Computed values

r²SCAN+rVV10 run on tetragonal AgIr2Cu (P4/mmm, no. 123) finished: volume of the unit cell (Z = 1) = 57.27 Å³
r²SCAN run on hexagonal TmInF6 (P-6, no. 174) finished: volume of the unit cell = 97.44 Å³, number of atoms in the cell = 8
r²SCAN run on orthorhombic magnesium molybdate (Cmcm, no. 63) finished: volume of the unit cell = 314.0 Å³, number of formula units Z = 4, volume per atom = 13.08 Å³
PBEsol+U run on cubic LuNbAl4 (F-43m, no. 216) finished: volume of the unit cell = 410.1 Å³, number of formula units Z = 4
r²SCAN+U run on CoHfF6 (P-1) finished: volume of the unit cell = 361.2 Å³, number of atoms in the cell = 24
r²SCAN+rVV10 run on orthorhombic Ba2AlSbTe5 (Pnma, no. 62) finished: volume of the unit cell = 1302 Å³, number of atoms in the cell = 36
r²SCAN run on tetragonal CuGa3P2S2 (P-4m2, no. 115) finished: volume of the unit cell = 155.5 Å³, number of formula units Z = 1
LDA run on orthorhombic Ta2PdSi2 (Immm, no. 71) finished: volume of the unit cell = 146.6 Å³, number of formula units Z = 2
SevenNet-0 (machine-learned potential) run on rhombohedral scandium oxyfluoride (R-3m, no. 166) finished: volume of the unit cell (hexagonal axes, Z = 6) = 201.4 Å³
r²SCAN+U run on triclinic NiNbO3 (P-1, no. 2) finished: volume of the unit cell (10 atoms) = 109.3 Å³, volume per atom = 10.93 Å³
GGA-PBE run on rhombohedral LaFeSe3 (R3m, no. 160) finished: volume of the unit cell (hexagonal axes) = 360.0 Å³, number of atoms in the cell = 15
rVV10 run on YAG (Y3Al5O12) (Ia-3d) finished: volume of the unit cell = 1789 Å³, number of formula units Z = 8
r²SCAN run on orthorhombic silica (P2_12_12_1, no. 19) finished: volume of the unit cell = 1080 Å³, number of formula units Z = 24
r²SCAN run on YMn6Ge6 (P6/mmm) finished: volume of the unit cell = 189.5 Å³, number of formula units Z = 1
r²SCAN+rVV10 run on triclinic S2O5 (P-1, no. 2) finished: volume of the unit cell = 192.4 Å³, number of formula units Z = 2
r²SCAN+rVV10 run on monoclinic SnMo2Se5 (P2_1/c, no. 14) finished: volume of the unit cell (Z = 4) = 726.4 Å³